compound & method & remark & S$_{vib}$(300 K) [k_B per atom] & zero-point energy (ZPE) [meV/atom] \\
\hline
glassy Y$_{0.39}$Si$_{0.33}$Al$_{0.28}$O$_{1.66}$ & r²SCAN+rVV10 & a learned potential made the glass & 2.00 & 84.5 \\